Computed values

| Compound | Space group | Method | Cell volume V [Å³] | Number of atoms in the cell |
|---|---|---|---|---|
| monoclinic Ru₂CoPdSi₈ | No. 10 | PBE | 180.1 | 12 |